We ran r2SCAN+rVV10 on Bi2Sn2Se5 (C2/m) and found that its volume of the unit cell is 527.9 Å³ and its number of atoms in the cell is 18.
We ran r²SCAN on cubic GeSe and found that its cell volume is 177.2 Å³ and its number of atoms in the cell is 8.
We ran PET-MAD-S 1.6 (machine-learned potential) on baddeleyite (ZrO2) and found that its unit cell volume is 141.8 Å³, its number of formula units Z is 4 and its volume per atom is 11.82 Å³.
We ran PET-MAD (a learned potential that was trained on r2SCAN), at its own relaxed structure and not DFT's on IrS2 (Pnma) and found that its unit-cell volume (Z = 8) is 405.8 Å³.
We ran MACE-MPA-0 (machine-learned potential) on RuNbO4 (P21/c) and found that its cell volume is 275.1 Å³ and its number of atoms in the cell is 24.
When fluorite-type PtAl2 is calculated with LDA, the conventional cell volume (Z = 4) is 201.9 Å³.
When CdHgZnSe3 (P3m1) is calculated with Stillinger-Weber (force field), the unit-cell volume is 156.1 Å³ and the number of formula units Z is 1.
We ran PBEsol on GaAlN2 (R-3m) and found that its unit cell volume (hexagonal axes) is 106.2 Å³ and its number of formula units Z is 3.